First-principles data

Calculations on CsGeBi in Pnma, orthorhombic with r2SCAN meta-GGA yield an atomic volume of 44.0 Å³ per atom.
With r2SCAN meta-GGA, we obtain for Sc$_{3}$PdGa$_{2}$AlGe$_{2}$ in Amm2, orthorhombic an absorption cross section per particle volume (C$_{abs}$/V) for a small sphere immersed in water, 400 to 700 nm of 11 μm²/μm³ and an absorption cross section per particle volume (C$_{abs}$/V) for a small sphere immersed in water, 700 to 1350 nm of 4.4 μm²/μm³.
With r2SCAN with HSE06 band edges, we obtain for Si at the Al position in T2-MgAl$_{2}$C$_{2}$ a (+1/0) defect level above the top of the valence band of 2.48 eV and a donor ionization energy (+1/0) of 0.01 eV.
With HSE06 hybrid DFT, we obtain for trirutile Cr$_{2}$TeO$_{6}$ a frequency of the highest optical mode at Γ calculated with the HSE06 hybrid functional, neglecting LO–TO splitting of 811 cm^-1, a maximum IR mode intensity calculated with HSE06 of 2552 km/mol per formula unit, a total IR intensity per unit volume (HSE06) of 80.10 km/mol per Å³ and a HSE06-calculated ratio of the strongest infrared line's strength to the summed strength of all lines of 34 %.
Calculations on HgAsP in Cm with r2SCAN+rVV10 yield an electronic density of states N(E$_{F}$) with SO coupling of 0.16 per eV per atom.
With r2SCAN meta-GGA, we obtain for Sc$_{3}$Mg$_{2}$Ga$_{4}$ in C2/m, monoclinic a number of electrons in occupied 3d states per Sc atom of 2.0, an occupied Sc 3d band center relative to the Fermi level of -1.47 eV, a number of electrons in occupied 4s states per Ga atom of 1.2, an occupied Ga 4s band center relative to the Fermi level of -6.69 eV, a number of electrons in occupied 4p states per Ga atom of 2.7 and an occupied Ga 4p band center relative to the Fermi level of -2.66 eV.
Calculations on La$_{2}$Sc$_{2}$O in P4/mmm, tetragonal with r2SCAN meta-GGA yield an interband ε$_{2}$ at 3 eV of 9.9 and an interband ε$_{2}$ at 5 eV of 4.4.
With r2SCAN meta-GGA, we obtain for ErPdSn in P-62m a volumetric mass density of 10.23 g cm⁻³, an energy relative to competing phases of -90 meV/atom and a D(E$_{F}$) of 0.33 per eV per atom.
Calculations on the a-Al$_{2}$O$_{3}$/HfIr interface with r2SCAN with HSE06 band edges (remark: a learned potential made the glass; doubtful) yield a φ$_{Bp}$ of 4.278 eV.
With PET-MAD-S 1.6 (machine-learned potential), we obtain for Cd4S3Te in Cmmm an arithmetic mean of the Voigt and Reuss shear moduli of 30.79 GPa, an aggregate Young's modulus Y (VRH) of 80.62 GPa, a Poisson's ratio (Voigt–Reuss–Hill average) of 0.309, a v$_{L}$ (polycrystal) of 4.200 km/s, a S-wave velocity of the polycrystalline material of 2.207 km/s and a Debye temperature Θ$_{D}$ from the average sound velocity of 261.8 K.
Calculations on VWMo$_{14}$ in Cmmm, orthorhombic with r2SCAN meta-GGA yield an interband ε$_{2}$ averaged over 800–2500 nm of 23.
With r2SCAN+rVV10, we obtain for Si$_{2}$Te in Cmcm, orthorhombic (at p = 2 GPa) a density of states within about 0.2 eV of the Fermi energy of 0.119 states/eV per atom.